Simulation summary

CrPt2CoO4 (C2/m, monoclinic) | GGA-PBEsol | unit cell volume (Z = 2) 167.7 Å³ | volume per atom 10.48 Å³
InGaAl2N4 (P-4m2) | MACE-MPA-0+D3(BJ) (machine-learned potential) | unit cell volume 94.23 Å³ | number of formula units Z 1
Mn3Si (Fm-3m, cubic) | r²SCAN | unit cell volume (16 atoms) 179.8 Å³ | volume per atom 11.24 Å³
Ti2ZnN (Cmcm, orthorhombic) | r²SCAN | unit cell volume 201.4 Å³ | number of formula units Z 4
Ag5Au3Si2 (Cm, monoclinic) | r²SCAN | unit cell volume (Z = 2) 361.0 Å³
Nb3Hg (Pm-3n, cubic) | rMS-RPBEl | unit cell volume 146.0 Å³ | number of formula units Z 2
Ti3Ga (Pm-3m) | GGA-PBEsol | unit cell volume (Z = 1) 62.64 Å³
CsAgSiTe3 (Cmcm, orthorhombic) | r2SCAN+rVV10 | unit cell volume (48 atoms) 1815 Å³ | volume per atom 37.82 Å³